{"compound": "Na2MnScTe4 (sodium manganese scandium telluride)", "space_group": "P2/m", "method": "r²SCAN+rVV10", "magnetic moment [μB per formula unit]": 4.02}